r²SCAN+rVV10 predicts that Na2H4TeO6 (C2/c) has a layer ionisation energy of 5.86 eV, a layer electron affinity of 2.14 eV, a layer thickness between outermost nuclei of 4.02 Å, a layer spacing in the crystal of 4.47 Å and a shortest contact between layers of 1.70 Å.